Q: What does CHGNet 0.3.0 (machine-learned potential) give for NiCoO2 (R-3m)?
A: The frequency of the lowest Γ-point optical mode (negative values denote imaginary frequencies) is 67.83 cm-1.

Q: What does r2SCAN+rVV10 give for WMoSe2Te2 (P3m1)?
A: The frequency of the lowest Γ-point optical mode (negative values denote imaginary frequencies) is 22.70 cm-1.

Task: estimate the PBEsol result for GaTi4C2S (P-6m2).
Answer: frequency of the lowest Γ-point optical mode (negative values denote imaginary frequencies) 106.6 cm-1, basal-plane resistivity due to electron-phonon scattering at 300 K 15.59 μΩ cm, phonon-limited electrical resistivity ρ_c at 300 K 32.62 μΩ cm, electron-phonon coupling constant λ 0.174 and electronic mean free path ℓ at 300 K 12.09 nm

Q: What does PET-OMAD-S (machine-learned potential) give for Al4BP5 (R3m)?
A: The frequency of the lowest Γ-point optical mode (negative values denote imaginary frequencies) is 70.51 cm-1.

Q: What does PBEsol give for Cu2MgGeSe4 (I-42m) (+3% uniaxial strain along [001], other dimensions held)?
A: The frequency of the lowest Γ-point optical mode (negative values denote imaginary frequencies) is 58.60 cm-1.

Task: estimate the PBEsol result for Ag4HF3 (Pm-3m).
Answer: frequency of the lowest Γ-point optical mode (negative values denote imaginary frequencies) -265.7 cm-1 and birefringence Δn (n_e − n_o) 0.000

Q: What does PBEsol give for PbSnGe4 (Imm2) (+6.75% shear strain between [010] and [100])?
A: The frequency of the lowest Γ-point optical mode (negative values denote imaginary frequencies) is 29.49 cm-1.

Q: What does HSE06 give for ZnAgPd2 (P4/mmm)?
A: The frequency of the lowest Γ-point optical mode (negative values denote imaginary frequencies) is 109.0 cm-1.

Task: estimate the PET-OMAD-S (machine-learned potential) result for Hf4GaC2Se (P-6m2).
Answer: frequency of the lowest Γ-point optical mode (negative values denote imaginary frequencies) 63.15 cm-1

Q: What does MACE-MPA-0 (machine-learned potential) give for HfSnSiGeO7 (P1)?
A: The frequency of the lowest Γ-point optical mode (negative values denote imaginary frequencies) is 56.53 cm-1.

Q: What does PBEsol give for Zn2CsBO3Cl2 (R32) (-1.5% biaxial strain in the (0001) plane, other dimensions held)?
A: The frequency of the lowest Γ-point optical mode (negative values denote imaginary frequencies) is 31.46 cm-1.

Task: estimate the MACE-MPA-0 (machine-learned potential) result for Cu2AgCo3 (P3m1).
Answer: frequency of the lowest Γ-point optical mode (negative values denote imaginary frequencies) 51.83 cm-1

Q: What does HSE06 give for AlCdBa (I4/mmm)?
A: The frequency of the lowest Γ-point optical mode (negative values denote imaginary frequencies) is 68.21 cm-1.

Task: estimate the HSE06 result for GaAgGe5 (P4/mmm).
Answer: frequency of the lowest Γ-point optical mode (negative values denote imaginary frequencies) -47.47 cm-1

Task: estimate the HSEsol result for MnPt2Ga (Fm-3m).
Answer: frequency of the lowest Γ-point optical mode (negative values denote imaginary frequencies) 84.17 cm-1

Task: estimate the LDA result for GeSc2Se4 (R3m).
Answer: frequency of the lowest Γ-point optical mode (negative values denote imaginary frequencies) 37.62 cm-1

Task: estimate the r2SCAN result for SnTiBa2O6 (C2/m) (on the lattice of Ba2PbSnO6) (remark: doubtful: two programs disagree under PBEsol).
Answer: frequency of the lowest Γ-point optical mode (negative values denote imaginary frequencies) 12.75 cm-1

Task: estimate the PBEsol result for GaRu3Sc4 (R-3m).
Answer: frequency of the lowest Γ-point optical mode (negative values denote imaginary frequencies) 104.6 cm-1

Q: What does r2SCAN+D3(BJ) give for BiPTe2S (P2/m)?
A: The frequency of the lowest Γ-point optical mode (negative values denote imaginary frequencies) is -46.03 cm-1.

Q: What does PET-MAD-S 1.6 (machine-learned potential) give for Li4Cs4PoTe3 (I4mm)?
A: The frequency of the lowest Γ-point optical mode (negative values denote imaginary frequencies) is 46.85 cm-1.

Q: What does PBEsol give for W2TaTi (F-43m)?
A: The frequency of the lowest Γ-point optical mode (negative values denote imaginary frequencies) is 146.3 cm-1, the electron-phonon coupling constant λ is 0.552 and the electronic mean free path ℓ at 300 K is 5.225 nm.

Q: What does PBEsol give for Sn3HfO8 (C222)?
A: The frequency of the lowest Γ-point optical mode (negative values denote imaginary frequencies) is 97.85 cm-1, the directionally averaged lattice thermal conductivity κ_L at 300 K is 14.96 W/(m·K) and the lattice thermal conductivity (κ_xx + κ_yy + κ_zz)/3 at 300 K with one isotope per element is 15.16 W/(m·K).

Task: estimate the GFN1-xTB (tight binding) result for Ti6O (P-31m) (+3.6% uniaxial strain along [0001]).
Answer: frequency of the lowest Γ-point optical mode (negative values denote imaginary frequencies) 148.5 cm-1

Task: estimate the r2SCAN result for Zn4AgInLa6 (I4/mmm).
Answer: frequency of the lowest Γ-point optical mode (negative values denote imaginary frequencies) 26.39 cm-1